[DFT-r2SCAN] dicobalt germanide (Pnma): unit cell volume (Z = 4) = 136.1 Å³
[DFT-r2SCAN] HfCuSi (Pnma): cell volume (Z = 4) = 179.3 Å³